First-principles data

Q: What does HSE06 give for La3Sc2Al3O12 (Ia-3d)?
A: The cell volume is 2051 Å³, the number of formula units Z is 8 and the volume per atom is 12.82 Å³.

Q: What does GFN1-xTB (tight binding) give for C6PbSi5 (P3m1)?
A: The conventional cell volume (Z = 1) is 145.7 Å³.

Task: estimate the r2SCAN+rVV10 result for MoS4Se4W3 (P-6m2).
Answer: volume of the unit cell 232.0 Å³ and number of formula units Z 1

Q: What does PET-OMAD-S (machine-learned potential) give for ScSe (P-6m2)?
A: The conventional cell volume (Z = 1) is 39.61 Å³ and the volume per atom is 19.81 Å³.

Task: estimate the optB88-vdW result for intermetallic V6FeNi (Pm-3).
Answer: volume of the conventional unit cell 100.8 Å³ and number of atoms in the cell 8

Task: estimate the PET-OMAD-S+D3(BJ) (machine-learned potential) result for As4Ga4HgSe (R3m).
Answer: unit cell volume (hexagonal axes, 30 atoms) 689.4 Å³

Q: What does r2SCAN+rVV10 give for the tantalum vanadium bromide TaVBr6 (P-31m)?
A: The unit cell volume (Z = 1) is 226.9 Å³ and the volume per atom is 28.36 Å³.

Task: estimate the r2SCANh result for WOCl4 (tungsten tetrachloride oxide) (I4).
Answer: cell volume V (Z = 2) 304.9 Å³ and volume per atom 25.41 Å³

Q: What does revTPSS give for AlI3 (aluminium triiodide) (P21/c) (remark: it relaxed far from the starting structure)?
A: The unit cell volume is 1072 Å³ and the number of formula units Z is 4.

Q: What does r2SCAN give for the barium bismuth oxide Ba2Bi4O9 (Cm)?
A: The volume of the unit cell is 529.2 Å³ and the number of atoms in the cell is 30.

Q: What does r2SCAN give for vacancy-ordered double perovskite rubidium hexaiodoplatinate(IV)?
A: The unit-cell volume (36 atoms) is 1472 Å³.

Q: What does optB86b-vdW give for Au2BrF (Cmm2)?
A: The unit-cell volume (8 atoms) is 174.3 Å³ and the volume per atom is 21.79 Å³.

Q: What does PBEsol give for CsNa2VSe4 (I-42m)?
A: The unit-cell volume is 494.5 Å³ and the number of formula units Z is 2.

Task: estimate the r2SCAN result for the potassium tin iodide K2SnI4 (C2/m).
Answer: volume of the conventional unit cell 1381 Å³ and number of atoms in the cell 28

Q: What does r2SCAN give for Ge5MgO14Sr3 (P321)?
A: The volume of the unit cell is 304.1 Å³ and the number of atoms in the cell is 23.

Task: estimate the LDA result for Pt2Te3 (R-3m).
Answer: conventional cell volume (hexagonal axes) 698.6 Å³, number of formula units Z 6 and volume per atom 23.29 Å³

Q: What does LDA give for CaINiP (R3m)?
A: The cell volume (hexagonal axes) is 273.9 Å³ and the number of formula units Z is 3.

Q: What does r2SCAN give for intermetallic Mn3PtPdNi7 (Fmmm)?
A: The unit cell volume (96 atoms) is 1160 Å³.

Q: What does rev-vdW-DF2 give for the silver zinc aluminum sulfide AgZnAlS3 (Cm)?
A: The unit cell volume is 248.9 Å³, the number of atoms in the cell is 12 and the volume per atom is 20.75 Å³.

Q: What does GFN1-xTB (tight binding) give for CoNi3Si8 (P4/mmm) (remark: doubtful: it relaxed to a cell whose proportions differ from the given one's by over 8%)?
A: The unit-cell volume (12 atoms) is 176.0 Å³.

Q: What does PBE+U give for the sodium cobalt iron fluoride NaCoFeF6 (P42nm)?
A: The cell volume (Z = 2) is 229.1 Å³ and the volume per atom is 12.73 Å³.

Task: estimate the HSE06 result for La8O24SbSc7 (P-1).
Answer: cell volume 542.4 Å³, number of atoms in the cell 40 and volume per atom 13.56 Å³

Q: What does rVV10 give for intermetallic CoMgIn3 (Pm-3m)?
A: The conventional cell volume (Z = 1) is 126.6 Å³.

Task: estimate the Stillinger-Weber (force field) result for HgSeTe3Zn3 (Pmm2).
Answer: unit cell volume 224.7 Å³ and number of atoms in the cell 8

Q: What does r2SCAN give for LaSb2 (lanthanum diantimonide) (Cmce)?
A: The unit-cell volume (24 atoms) is 748.0 Å³.

Q: What does r2SCAN give for BaZnGe (P63/mmc)?
A: The volume of the unit cell (Z = 2) is 165.8 Å³.

Q: What does PBEsol give for In3Ag5O4 (Pm)?
A: The unit-cell volume is 207.9 Å³ and the number of atoms in the cell is 12.

Q: What does r2SCAN+rVV10 give for Ba7Ta6O21 (R-3m)?
A: The volume of the conventional unit cell (hexagonal axes, 102 atoms) is 1429 Å³.

Task: estimate the PBEsol result for GeTiO3 (R-3).
Answer: volume of the unit cell (hexagonal axes, 30 atoms) 420.3 Å³

Task: estimate the r2SCAN+rVV10 result for the potassium bismuth oxide K6Bi2O (C2/c).
Answer: cell volume (36 atoms) 1226 Å³

Q: What does r2SCAN+rVV10 give for the sodium beryllium aluminum fluoride Na2Be3Al2F14 (P-1)?
A: The unit cell volume is 551.9 Å³ and the number of formula units Z is 2.

Q: What does SG4 give for intermetallic CaMgAg2 (C2/m)?
A: The volume of the unit cell (8 atoms) is 176.4 Å³.